| compound | space group | functional | result |
|---|---|---|---|
| Nd2ZrSe5 | #62 | r2SCAN | unit cell volume 788.8 Å³; number of formula units Z 4 |
| MnCoFe5Ni | #123 | MEAM (force field) | unit cell volume (8 atoms) 93.91 Å³ |
| magnesium oxide | #225 | PBE | unit cell volume 76.60 Å³; number of formula units Z 4 |
| FeGaAs2O8 | #10 | r2SCAN+U | unit cell volume (Z = 1) 116.4 Å³ |
| L10 CoPt | #123 | r2SCAN | unit cell volume 26.67 Å³; number of formula units Z 1 |
| Ni2CuAl2 | #156 | PBE | unit cell volume (Z = 1) 67.37 Å³ |
| CrRh4NiGa2 | #123 | PBEsol | unit cell volume (Z = 1) 104.1 Å³ |
| Fe3OF5 | #65 | r2SCAN+U | unit cell volume (36 atoms) 423.7 Å³; volume per atom 11.77 Å³ |
| InAl3N2P2 | #8 | HSEsol | unit cell volume (16 atoms) 248.5 Å³ |
| PtVO4 | #109 | PBE+U | unit cell volume (24 atoms) 255.6 Å³ |
| sigma-Ta2Al | P42/mnm | RPBE | unit cell volume 525.0 Å³; number of atoms in the cell 30 |
| bcc palladium | - | EAM (force field) | unit cell volume (2 atoms) 29.41 Å³; volume per atom 14.71 Å³ |
| NaBaHfBiO6 | P4/nmm | r2SCAN | unit cell volume 285.0 Å³; number of formula units Z 2; volume per atom 14.25 Å³ |
| K2PI5 | I4mm | r2SCAN+rVV10 | unit cell volume (Z = 2) 666.9 Å³ |
| Ga4P3N | #160 | PET-OMAD-S (machine-learned potential) | unit cell volume (hexagonal axes, 24 atoms) 427.3 Å³ |
| cadmium metastannate | #155 | MACE-MPA-0 (machine-learned potential) | unit cell volume (hexagonal axes, Z = 6) 401.1 Å³ |
| Zr2TiSe3Te3 | #156 | r2SCAN+rVV10 | unit cell volume (Z = 1) 245.2 Å³ |
| NbP | I41md | PET-MAD-S 1.6 (machine-learned potential) | unit cell volume 127.9 Å³; number of atoms in the cell 8; volume per atom 15.99 Å³ |
| BaIn2 | #194 | LDA | unit cell volume 182.9 Å³; number of atoms in the cell 6 |
| η-Ti4Ni2O | - | PBE | unit cell volume (Z = 16) 1454 Å³ |
| Hf2ReCu | #225 | r2SCAN | unit cell volume 274.4 Å³; number of atoms in the cell 16 |
| Ta2NbSb | #131 | LDA | unit cell volume 141.5 Å³; number of atoms in the cell 8; volume per atom 17.69 Å³ |
| GeSc2Se2Te2 | #119 | PBEsol | unit cell volume (14 atoms) 358.3 Å³; volume per atom 25.59 Å³ |
| ZrTi5Fe4Cu2 | I4/mmm | PBEsol | unit cell volume 323.5 Å³; number of atoms in the cell 24; volume per atom 13.48 Å³ |
| Dy2Co2Ga | #71 | revTPSS | unit cell volume (10 atoms) 174.9 Å³ |
| vanadium(II) phosphate | #12 | r2SCAN+U | unit cell volume (Z = 4) 535.1 Å³ |
| Mn3Mo | #71 | PBEsol | unit cell volume 95.44 Å³; number of formula units Z 2 |
| Li2NiSi | #216 | PBE | unit cell volume (16 atoms) 185.8 Å³ |
| ZrWSi2 | #187 | PET-OMat-S (machine-learned potential) | unit cell volume (4 atoms) 70.01 Å³ |
| Rb4Pb3P4S15 | P1 | r2SCAN | unit cell volume (Z = 1) 766.5 Å³ |
| Y3VAu5 | #148 | PBE | unit cell volume (hexagonal axes, 54 atoms) 1152 Å³; volume per atom 21.34 Å³ |
| K2BaTa2O7 | I4/mmm | SevenNet-0 (machine-learned potential) | unit cell volume 365.3 Å³; number of formula units Z 2 |